Simulation summary

| Crystal | Symmetry | Theory | E_hull [meV atom⁻¹] | Cohesive energy of the solid [eV atom⁻¹] | N(E_F) [per eV per atom] | Bare linear specific-heat coefficient γ_b [mJ/(mol K²)] | Density ρ [g/cm³] | Formation energy with SOC [eV atom⁻¹] |
|---|---|---|---|---|---|---|---|---|
| AcNp3O12Tl2 | R-3m | r2SCAN | 21 | 5.75 | 0.62 | 26.5 | 8.16 | -2.729 |
| Ba3Ir2O9Sc | P-3m1 | r2SCAN | 19 | 5.69 | 0.22 | 7.8 | 8.18 | -2.378 |